Computed values

| formula | space group | functional | single-layer thickness (outermost atoms, center to center) [Å] | layer strain upon isolation from the bulk [%] | layer-to-layer distance in the crystal [Å] | minimum interatomic separation between neighbouring layers [Å] |
|---|---|---|---|---|---|---|
| Mg$_{2}$GeSe$_{4}$ | I-42m | r2SCAN+rVV10 | 2.63 | -2.4 | 4.44 | 3.77 |